{"compound": "CuAgP₄", "space_group": "P2₁/c", "system": "temperature: 600, bands: hse06, carriers: holes, doping: 19", "method": "AMSET without the carriers' screening of phonons (r2SCAN's bands fitted to HSE06's, with spin-orbit coupling)", "p-type Seebeck coefficient S (10¹⁹ cm⁻³, 600 K, AMSET) [uV/K]": 366, "AMSET-calculated p-type power factor maximized over carrier concentration at 600 K [μW/(cm K²)]": 50.4, "p-type PF_max (AMSET, best axis, 600 K) [μW/(cm K²)]": 70.2, "AMSET peak σS² along the most favorable axis divided by σS² along the least favorable axis at equal p-type doping and 600 K": 2.3, "dimensionless figure of merit at 600 K, optimized over hole concentration, for an assumed phonon thermal conductivity": 1.53}